6R-TaS2, scheme: MBD-FI, parts: layers by HSE06 without dispersion (on r2SCAN+rVV10's structures) -> HSE06 exfoliation energy without dispersion correction -0.5 meV Å⁻²